Calculated properties

Compound  Space group  Functional  Onset of direct absorption at 1 per μm [eV]  Calculated onset above band gap [eV]  Onset of direct absorption at 10 per μm [eV]  Direct absorption at 589 nm [per μm]  Efficiency of an ideal solar cell 0.5 μm thick by direct absorption [%]
YWO4Br  #12  r2SCAN shifted to the HSE06 gap  4.25  0.90  5.28  0.00  0.1
TlLaW2O8  #12  r2SCAN shifted to the HSE06 gap  4.25  0.23  4.56  0.00  0.0
Cs2TeF6  #186  r2SCAN shifted to the HSE06 gap  5.75  0.03  6.02  0.00  0.0
K3TlMn2Br8  #164  r2SCAN+U+rVV10 shifted to the HSE06 gap  4.50  0.05  4.53  0.00  0.0